First-principles data

Task: estimate the revPBE result for VCu₃KS₄ (P4̄3m, cubic) (remark: another spin order may be lower).
Answer: total magnetic moment 1.00 μB/formula unit

Task: estimate the DFT-r2SCAN result for NiRb₂Ge₂O₆ (C222₁, orthorhombic) (remark: another spin order may be lower).
Answer: net magnetic moment 2.00 μB/formula unit

Q: What does DFT-r2SCAN give for SnBa₂O₃ (P3̄, trigonal)?
A: The magnetic moment is 0.00 μB per formula unit.

Q: What does r²SCAN+rVV10 give for CdS (R-3)?
A: The magnetic moment per formula unit is 0.00 μB.

Task: estimate the DFT-r2SCAN result for Cs₂Se (cesium selenide) (Fm3̄m, cubic).
Answer: magnetic moment per formula unit 0.00 μB

Task: estimate the DFT-PBE result for GdSI (Pmmn, orthorhombic).
Answer: total spin moment 0.00 μB per formula unit

Q: What does DFT-r2SCAN give for Fe₃N (triiron nitride) (P6₃22, hexagonal)?
A: The magnetic moment is 7.19 μB per formula unit.

Task: estimate the DFT-PBEsol result for Al₆Rh₂Co₃Pt (Amm2, orthorhombic) (remark: doubtful).
Answer: magnetic moment 0.47 μB/formula unit

Task: estimate the r²SCAN+U result for NiAsO₃ (R3̄, rhombohedral).
Answer: total spin moment 2.0 μB per formula unit

Task: estimate the DFT (LDA) result for Sn₂Co₄CuMn (P4/mmm, tetragonal) (remark: another spin order may be lower).
Answer: magnetic moment 4.87 μB per formula unit

Task: estimate the DFT-r2SCAN result for MnVCo6Si4 (C2/m) (remark: another spin order may be lower).
Answer: net magnetic moment per formula unit 10.00 μB

Task: estimate the r²SCANh result for Ir₆Y₁₇PrO₃₆ (P1, triclinic) (remark: 4f moments left out).
Answer: magnetic moment 0.00 μB/formula unit

Task: estimate the BLYP result for TiCr2Ge6 (C222) (remark: another spin order may be lower).
Answer: net magnetic moment per formula unit 2.56 μB

Task: estimate the DFT-r2SCAN result for Sn₅Co₂Y₄ (C2/m, monoclinic).
Answer: total spin moment per formula unit 0.00 μB

Q: What does DFT-PBEsol give for Mo₃Ba₂As₃ (P6̄m2, hexagonal)?
A: The magnetic moment is 0.00 μB/formula unit.

Q: What does r²SCAN+rVV10 give for Cu5Sn4Bi2 (P-3m1)?
A: The total magnetic moment per formula unit is 0.00 μB.